First-principles data

compound	space group	case	theory	remark	result
ScIn2S4	#74	[100]–[001] shear strain: +3%	MACE-MPA-0 (machine-learned potential)	-	E_strain 1.243 meV/atom; σ_shear 0.561 GPa
Fe2CoNiB4	Amm2	+0.5% biaxial strain in the (010) plane	PET-OMat-S (machine-learned potential)	-	E_strain 0.550 meV/atom; mean in-plane stress σ∥ (positive = tensile) 2.236 GPa
Ca2BiBr	#166	+2% [0001] uniaxial strain, lateral dimensions fixed	r²SCAN+SOC	-	E_strain 1.437 meV/atom; longitudinal stress in uniaxial tension (+) or compression (−) 0.694 GPa
15R-ZnS	-	(0001) biaxial strain, ε = +1.5%	LDA	-	E_strain 4.401 meV/atom; mean in-plane stress σ∥ (positive = tensile) 2.453 GPa
In4AlP4Sb	#44	+3% biaxial strain parallel to (001), zero out-of-plane strain	LAK	-	E_strain 19.15 meV/atom; mean in-plane stress σ∥ (positive = tensile) 3.689 GPa
bcc Na	-	(111) biaxial strain, ε = -2.25%	MACE-MPA-0 (machine-learned potential)	-	E_strain 2.002 meV/atom; mean in-plane stress σ∥ (positive = tensile) -0.398 GPa
Be3HgTe4	#215	(110) biaxial strain, ε = +1.5%	GGA-PBEsol	-	E_strain 3.713 meV/atom; mean in-plane stress σ∥ (positive = tensile) 1.577 GPa
Zn2PN3	Cmc21	+2% biaxial strain in the (001) plane	r²SCAN	-	E_strain 10.01 meV/atom; mean in-plane stress σ∥ (positive = tensile) 7.592 GPa
Sr2CdO3	#44	(001) biaxial strain, ε = +2.4%	GGA-PBEsol	-	E_strain 10.11 meV/atom; mean in-plane stress σ∥ (positive = tensile) 4.216 GPa
Mg2ZnN2	I4/mmm	-1.2% biaxial strain in the (100) plane	r²SCAN	-	E_strain 4.176 meV/atom; mean in-plane stress σ∥ (positive = tensile) -4.565 GPa
In2Se5S	#1	+2% uniaxial deformation along [001]	rVV10	-	E_strain 1.028 meV/atom; longitudinal stress in uniaxial tension (+) or compression (−) 0.574 GPa
chalcopyrite CuInSe2	I-42d	+1.6% uniaxial strain along [110]	GGA-PBEsol	-	E_strain 1.181 meV/atom; longitudinal stress in uniaxial tension (+) or compression (−) 0.997 GPa
tetradymite-type Bi2Te2Se	R-3m	+1.5% uniaxial strain along [1-100]	r²SCAN+D3(BJ)-ATM	-	E_strain 1.295 meV/atom; longitudinal stress in uniaxial tension (+) or compression (−) 0.850 GPa
TiAl3-type VPd3	-	(001) biaxial strain, ε = +1%	HISS	doubtful	E_strain 1.671 meV/atom; mean in-plane stress σ∥ (positive = tensile) 1.724 GPa
delta′-NbN	#194	-0.75% uniaxial deformation along [1-100]	CHGNet 0.3.0 (machine-learned potential)	-	E_strain 0.282 meV/atom; longitudinal stress in uniaxial tension (+) or compression (−) -0.946 GPa
Sc2InAlN4	#10	+1.2% uniaxial deformation along [100]	PET-OMAD-S (machine-learned potential)	-	E_strain 1.387 meV/atom; longitudinal stress in uniaxial tension (+) or compression (−) 3.431 GPa